DFT (r2SCAN) predicts that Mg3Ag7In2 (I4/mmm) has a reflectance (450 nm) of 71 %, a reflectance (550 nm) of 61 %, a reflectance (633 nm) of 52 % and a reflectance (650 nm) of 51 %.
DFT (r2SCAN) gives CoCr2Ru (No. 47) a reflectance (450 nm) of 60 %, a reflectance (550 nm) of 60 %, a reflectance (633 nm) of 60 % and a reflectance (650 nm) of 60 %.
DFT (r2SCAN) predicts that BCNiTb (No. 129) has a reflectance (450 nm) of 46 %, a reflectance (550 nm) of 49 %, a reflectance (633 nm) of 49 % and a reflectance (650 nm) of 49 %.
r2SCAN+rVV10 gives BiLa4Sb2Se (No. 10) a reflectance (450 nm) of 35 %, a reflectance (550 nm) of 34 %, a reflectance (633 nm) of 35 % and a reflectance (650 nm) of 35 %.
DFT (r2SCAN) predicts that Ge2IrKPt (No. 119) has a reflectance (450 nm) of 50 %, a reflectance (550 nm) of 43 %, a reflectance (633 nm) of 44 % and a reflectance (650 nm) of 44 %.
DFT (r2SCAN) gives LaMg2Ni (No. 63) a reflectance (450 nm) of 60 %, a reflectance (550 nm) of 62 %, a reflectance (633 nm) of 62 % and a reflectance (650 nm) of 62 %.
DFT (r2SCAN) gives Ir2Mg2Zn3 (No. 12) a reflectance (450 nm) of 55 %, a reflectance (550 nm) of 60 %, a reflectance (633 nm) of 64 % and a reflectance (650 nm) of 64 %.
DFT (r2SCAN) predicts that B2Br3C3Ce6 (No. 10) has a reflectance (450 nm) of 29 %, a reflectance (550 nm) of 30 %, a reflectance (633 nm) of 31 % and a reflectance (650 nm) of 31 %.
DFT (r2SCAN) gives Cu2NiAl (Pmmn) a reflectance (450 nm) of 53 %, a reflectance (550 nm) of 59 %, a reflectance (633 nm) of 66 % and a reflectance (650 nm) of 67 %.
DFT (r2SCAN) predicts that Ge3PSe4Y8 (No. 166) has a reflectance (450 nm) of 31 %, a reflectance (550 nm) of 34 %, a reflectance (633 nm) of 37 % and a reflectance (650 nm) of 37 %.
DFT (r2SCAN) gives Cu2La2Zn (No. 15) a reflectance (450 nm) of 56 %, a reflectance (550 nm) of 66 %, a reflectance (633 nm) of 67 % and a reflectance (650 nm) of 68 %.
DFT (r2SCAN) gives BCW3 (No. 63) a reflectance (450 nm) of 54 %, a reflectance (550 nm) of 60 %, a reflectance (633 nm) of 60 % and a reflectance (650 nm) of 60 %.